DFT results

formula	space group	theory	MFA critical temperature neglecting the 4f magnetic moments [K]	Weiss constant θ without 4f-electron moments [K]	width of the magnon spectrum [meV]	spin stiffness D [meV Å²]	magnetic exchange stiffness (A_ex) [pJ/m]
orthorhombic Nd₇VO₄Se₈	Pbam	DFT-r2SCAN	28	28	15	2.4	0.00